Computed values

With r²SCAN+U, we obtain for Co₃FeO₈ (space group Cc) a mean Bader charge on cobalt atoms of 1.68 e, a mean Bader charge on iron atoms of 1.98 e and a mean Bader charge on oxygen atoms of -0.88 e. With r²SCAN+rVV10, we obtain for Zr₅P₂Te₄ (space group R3̄m) a mean Bader charge on zirconium atoms of 1.58 e, a mean Bader charge on phosphorus atoms of -1.89 e and a mean Bader charge on tellurium atoms of -1.03 e. Calculations on brownmillerite-type Ca₂FeGaO₅ with r²SCAN+U yield a mean Bader charge on calcium atoms of 1.59 e, a mean Bader charge on iron atoms of 1.88 e, a mean Bader charge on gallium atoms of 1.88 e and a mean Bader charge on oxygen atoms of -1.39 e. Calculations on V₂Cu₃Sb₄ (space group P6₃/mmc) with DFT-r2SCAN yield a mean Bader charge on vanadium atoms of 0.85 e, a mean Bader charge on copper atoms of -0.03 e and a mean Bader charge on antimony atoms of -0.40 e.